beta-NaFeO2-type lithium gallium diselenide
functional: r2SCAN+rVV10
unit-cell volume: 369.0 Å³
number of formula units Z: 4

TiNb2C3 in C2/m
functional: r2SCAN
unit-cell volume: 261.6 Å³
number of atoms in the cell: 24